First-principles data

## delafossite PdCoO2, Ru_{Pd}, 1 in every 7 substituted
rev-vdW-DF2 results
remark: doubtful: differences from other cells or methods may come from unequal k-meshes, smearings or other settings
largest spin moment on one atom: 0.738 μB